First-principles data

| formula | symmetry | theory | m_h* (Fröhlich model) [m_0] | Fröhlich effective mass for electrons [m_0] |
|---|---|---|---|---|
| monoclinic gallium(III) sulfide | Cc | r²SCAN | 1.9 | 0.29 |
| cubic spinel zinc gallate | - | r²SCAN | 2.4 | 0.27 |